Simulation summary

When In3SbTe2 [P-3m1] is calculated with r²SCAN+rVV10, the bulk modulus K is 54 GPa.